DFT results

Q: What does r2SCAN give for tetragonal Zr$_{2}$Ge (space group I4/mcm)?
A: The ħω_p (minimum over directions) is 2.82 eV, the highest Drude plasma frequency along any direction is 4.94 eV, the Drude plasma frequency for E ∥ a is 2.82 eV, the ω$_{p}$,b is 2.82 eV, the plasma frequency along the c axis is 4.94 eV and the Fermi velocity (RMS average) is 4.73 10⁵ m/s.